DFT results

At the HSE06 with spin–orbit coupling level, the silver gallium tin telluride AgGaSnTe4 (space group I-4) shows an intrinsic σ/τ along the a axis at 600 K of 0.00021 ×10¹⁸ per Ω m s, an intrinsic σ/τ along the a axis at 900 K of 0.0094 ×10¹⁸ per Ω m s, an intrinsic σ/τ along c at 600 K of 0.00021 ×10¹⁸ per Ω m s and an intrinsic σ/τ along c at 900 K of 0.0097 ×10¹⁸ per Ω m s.
According to r2SCAN with spin–orbit coupling, the barium strontium calcium telluride Ba2SrCa3Te6 (space group C2/m) has an intrinsic electrical conductivity divided by the relaxation time at 900 K of 0.00034 ×10¹⁸ per Ω m s.
According to r2SCAN with spin–orbit coupling, the magnesium rhodium beryllium boride Mg2Rh5BeB2 (space group P4/mbm) (remark: The undoped crystal's own electrons and holes change the coefficient by 10 μV/K or more up to 10²¹ per cm³ at 300 K, up to 10²¹ at 600 K and up to 10²¹ at 900 K, and the second set's often at heavier doping and lower temperature too. Those values hang on the overlap, and on giving electrons and holes the same relaxation time. r2SCAN can close a real gap) has an intrinsic electrical conductivity divided by the relaxation time at 300 K of 460 ×10¹⁸ per Ω m s, an intrinsic electrical conductivity divided by the relaxation time at 600 K of 450 ×10¹⁸ per Ω m s and an intrinsic electrical conductivity divided by the relaxation time at 900 K of 450 ×10¹⁸ per Ω m s.
At the r2SCAN with spin–orbit coupling level, the lanthanum rhodium oxide La3RhO6 (space group R-3) (remark: The undoped crystal's own electrons and holes change the coefficient by 10 μV/K or more up to 10¹⁸ per cm³ at 900 K, and the second set's often at heavier doping and lower temperature too. Those values hang on the gap, and on giving electrons and holes the same relaxation time. r2SCAN usually makes a gap too narrow. HSE06 gives these bands a gap of 3.23 eV; The holes are so heavy that they may hop rather than move in bands, which the calculation assumes) shows an intrinsic electrical conductivity divided by the relaxation time at 900 K of 0.00014 ×10¹⁸ per Ω m s.
At the r2SCAN with spin–orbit coupling level, BiSnBS4 (space group P2_1) shows an intrinsic electrical conductivity divided by the relaxation time at 900 K of 0.0012 ×10¹⁸ per Ω m s.
At the r2SCAN with spin–orbit coupling level, Ca2N2F (space group C2/c) (remark: The undoped crystal's own electrons and holes change the coefficient by 10 μV/K or more up to 10²¹ per cm³ at 300 K, up to 10²¹ at 600 K and up to 10²¹ at 900 K, and the second set's often at heavier doping and lower temperature too. Those values, of which some even have their sign reversed, hang on the overlap, and on giving electrons and holes the same relaxation time. r2SCAN can close a real gap. HSE06 gives these bands no gap) shows an intrinsic electrical conductivity divided by the relaxation time at 300 K of 130 ×10¹⁸ per Ω m s, an intrinsic electrical conductivity divided by the relaxation time at 600 K of 130 ×10¹⁸ per Ω m s and an intrinsic electrical conductivity divided by the relaxation time at 900 K of 130 ×10¹⁸ per Ω m s.
At the r2SCAN with spin–orbit coupling level, the calcium tungsten nitride Ca3W2N6 (space group I4/mmm) (remark: The undoped crystal's own electrons and holes change the coefficient by 10 μV/K or more up to 10²¹ per cm³ at 300 K, up to 10²¹ at 600 K and up to 10²¹ at 900 K, and the second set's often at heavier doping and lower temperature too. Those values hang on the overlap, and on giving electrons and holes the same relaxation time. r2SCAN can close a real gap. HSE06 gives these bands no gap) shows an intrinsic electrical conductivity divided by the relaxation time at 300 K of 98 ×10¹⁸ per Ω m s, an intrinsic electrical conductivity divided by the relaxation time at 600 K of 98 ×10¹⁸ per Ω m s and an intrinsic electrical conductivity divided by the relaxation time at 900 K of 100 ×10¹⁸ per Ω m s.
According to r2SCAN with spin–orbit coupling, HoPtSb (space group F-43m) (remark: The undoped crystal's own electrons and holes change the coefficient by 10 μV/K or more up to 10¹⁹ per cm³ at 600 K and up to 10¹⁹ at 900 K, and the second set's often at heavier doping and lower temperature too. Those values hang on the gap, and on giving electrons and holes the same relaxation time. In the DFT code and without spin-orbit coupling, HSE06 gives these bands a gap of 0.74 eV) has an intrinsic electrical conductivity divided by the relaxation time at 300 K of 0.033 ×10¹⁸ per Ω m s, an intrinsic electrical conductivity divided by the relaxation time at 600 K of 0.30 ×10¹⁸ per Ω m s and an intrinsic electrical conductivity divided by the relaxation time at 900 K of 1.1 ×10¹⁸ per Ω m s.
According to r2SCAN with spin–orbit coupling, PdSb2S4 (space group P2_1/c) (remark: The undoped crystal's own electrons and holes change the coefficient by 10 μV/K or more up to 10¹⁹ per cm³ at 900 K, and the second set's often at heavier doping and lower temperature too. Those values hang on the gap, and on giving electrons and holes the same relaxation time. r2SCAN usually makes a gap too narrow. HSE06 gives these bands a gap of 1.40 eV) has a ratio of electrical conductivity to relaxation time along the highest-conductivity axis at 600 K without doping of 0.0043 ×10¹⁸ per Ω m s, a ratio of electrical conductivity to relaxation time along the highest-conductivity axis at 900 K without doping of 0.10 ×10¹⁸ per Ω m s, a σ_2/τ (undoped, 600 K) of 0.0039 ×10¹⁸ per Ω m s, a σ_2/τ (undoped, 900 K) of 0.090 ×10¹⁸ per Ω m s, an undoped σ/τ along the least conducting axis at 600 K of 0.0022 ×10¹⁸ per Ω m s and an undoped σ/τ along the least conducting axis at 900 K of 0.055 ×10¹⁸ per Ω m s.
According to r2SCAN with spin–orbit coupling, Cu3AsS4 (space group P-43m) (remark: The undoped crystal's own electrons and holes change the coefficient by 10 μV/K or more up to 10²¹ per cm³ at 300 K, up to 10²¹ at 600 K and up to 10²¹ at 900 K, and the second set's often at heavier doping and lower temperature too. Those values hang on the overlap, and on giving electrons and holes the same relaxation time. r2SCAN can close a real gap. HSE06 gives these bands no gap) has an intrinsic electrical conductivity divided by the relaxation time at 300 K of 91 ×10¹⁸ per Ω m s, an intrinsic electrical conductivity divided by the relaxation time at 600 K of 92 ×10¹⁸ per Ω m s and an intrinsic electrical conductivity divided by the relaxation time at 900 K of 94 ×10¹⁸ per Ω m s.
According to r2SCAN with spin–orbit coupling, MoAl3 (space group C2/m) (remark: The undoped crystal's own electrons and holes change the coefficient by 10 μV/K or more up to 10²⁰ per cm³ at 300 K, up to 10²¹ at 600 K and up to 10²¹ at 900 K, and the second set's often at heavier doping and lower temperature too. Those values, of which some even have their sign reversed, hang on the overlap, and on giving electrons and holes the same relaxation time. HSE06 gives these bands a gap of 0.09 eV) has an intrinsic electrical conductivity divided by the relaxation time at 300 K of 3.6 ×10¹⁸ per Ω m s, an intrinsic electrical conductivity divided by the relaxation time at 600 K of 6.7 ×10¹⁸ per Ω m s and an intrinsic electrical conductivity divided by the relaxation time at 900 K of 11 ×10¹⁸ per Ω m s.
At the r2SCAN with spin–orbit coupling level, CuSi2P3 (space group Cc) (remark: The undoped crystal's own electrons and holes change the coefficient by 10 μV/K or more up to 10¹⁸ per cm³ at 600 K and up to 10¹⁹ at 900 K, and the second set's often at heavier doping and lower temperature too. Those values, of which some even have their sign reversed, hang on the gap, and on giving electrons and holes the same relaxation time. r2SCAN usually makes a gap too narrow. HSE06 gives these bands a gap of 0.98 eV) shows a ratio of electrical conductivity to relaxation time along the highest-conductivity axis at 300 K without doping of 0.00034 ×10¹⁸ per Ω m s, a ratio of electrical conductivity to relaxation time along the highest-conductivity axis at 600 K without doping of 0.14 ×10¹⁸ per Ω m s, a ratio of electrical conductivity to relaxation time along the highest-conductivity axis at 900 K without doping of 1.3 ×10¹⁸ per Ω m s, a σ_2/τ (undoped, 300 K) of 8.1e-05 ×10¹⁸ per Ω m s, a σ_2/τ (undoped, 600 K) of 0.033 ×10¹⁸ per Ω m s and a σ_2/τ (undoped, 900 K) of 0.37 ×10¹⁸ per Ω m s.
At the HSE06 with spin–orbit coupling level, Sr2Sb2O2S3 (space group C2/m) shows a ratio of electrical conductivity to relaxation time along the highest-conductivity axis at 900 K without doping of 0.00073 ×10¹⁸ per Ω m s, a σ_2/τ (undoped, 900 K) of 0.00047 ×10¹⁸ per Ω m s and an undoped σ/τ along the least conducting axis at 900 K of 4.8e-05 ×10¹⁸ per Ω m s.